Calculated properties

Ca₀.₆Ga₀.₄O₁.₂–MoS₂ monolayer interface / r2SCAN with hybrid band edges (remark: a learned potential made the glass; this method failed its lab check) / electron tunneling barrier: 2.631 eV / hole tunneling barrier: 0.701 eV
Ca3(AsO4)2 (R-3m) / HSE06 hybrid DFT / high-frequency dielectric constant: 3.11 / refractive index: 1.76 / optical birefringence: 0.020 / below-bandgap Fresnel reflectance: 0.076 / high-frequency polarizability α∞: 16.1 Å³ per formula unit
Ba₂Cu₂O₅ (Pna2₁), negative charge carriers (e⁻) / HSE06 + SOC (remark: The electrons are so heavy that they may hop rather than move in bands, which the calculation assumes) / Seebeck coefficient at 900 K and a carrier concentration of 1e+18 cm⁻³: -810 μV K⁻¹ / Seebeck coefficient at 900 K and a carrier concentration of 1e+19 cm⁻³: -611 μV K⁻¹ / Seebeck coefficient at 900 K and a carrier concentration of 1e+20 cm⁻³: -413 μV K⁻¹ / Seebeck coefficient at 900 K and a carrier concentration of 1e+21 cm⁻³: -217 μV K⁻¹
Cu₄ZnAl (C2/m), (100)-plane biaxial strain: +0.75% / r2SCAN meta-GGA (remark: doubtful: it relaxed to a cell whose proportions differ from the given one's by over 8%) / frequency of the lowest Γ-point optical mode (negative values denote imaginary frequencies): 111.4 cm^-1
Ti₄AgGa₅ (P4/mmm) / r2SCAN meta-GGA / incompressibility: 121 GPa
Ca₂InVO₆ (P2₁/c), negative charge carriers (e⁻) / HSE06 + SOC / maximum PF/τ at 300 K: 9.1 ×10¹⁰ W/(m K² s) / maximum PF/τ at 600 K: 17 ×10¹⁰ W/(m K² s) / maximum PF/τ at 900 K: 18 ×10¹⁰ W/(m K² s)
K₅PaO₅ (C2/m) / r2SCAN meta-GGA / avg. Bader charge (K): 0.80 e / avg. Bader charge (Pa): 2.83 e / avg. Bader charge (O): -1.37 e
BiHfTaO₆ (P3̄1c) / r2SCAN shifted to the HSE06 gap + SOC / n(0): 2.25 / high-frequency dielectric constant: 5.07 / refractive index at 589 nm: 2.34 / optical anisotropy Δn in the long-wavelength limit: 0.048 / birefringence at a wavelength of 589 nm: 0.039 / Abbe number: 18
BaPtAs2 (Cmcm), (110) surface, ending in Ba over As / r2SCAN meta-GGA / average surface stress (fxx + fyy)/2 (positive in tension): 1.1 N/m
Y2Br2F (C2/m) / HSE06 hybrid DFT / theoretical minimum direct band gap: 1.20 eV / theoretical fundamental gap including spin–orbit effects: 1.05 eV
Ta2N (P-31m), dilute Mo solute / r2SCAN meta-GGA (remark: it replaces Ta; with a chemical potential of -0.39 eV for the replaced atom) / dissolution energy from the elemental solute: 0.69 eV
MgSnAsP (I2₁2₁2₁), interstitial H, growth conditions giving the lowest defect formation energy / r2SCAN+rVV10 with HSE06 band edges / formation energy at the VBM for charge state +1: 0.47 eV / formation energy at the VBM for charge state -1: 2.95 eV
YSc₂In₃N₆ (P3̄m1) / WC / directionally averaged hole effective mass (harmonic mean): 0.435 m0
beta-GaS, at 2 GPa / DD-PBE0 / theoretical band gap Eg: 2.3 eV [measured: GaS (P63/mmc) at ambient pressure: band gap 2.5 eV]
Ta₃W₂Ir (P4/mmm) / r2SCAN meta-GGA / CIE L*: 82 / CIE a*: -2 / CIELAB b*: 6 / C*: 6
ZrS₂Br₂ (C2/m) / r2SCAN+D3(BJ)-ATM / frequency of the lowest Γ-point optical mode (negative values denote imaginary frequencies): 62.09 cm^-1 / relative permittivity εr (electronic contribution, averaged over directions): 4.729 / isotropically averaged refractive index n(λ → ∞): 2.175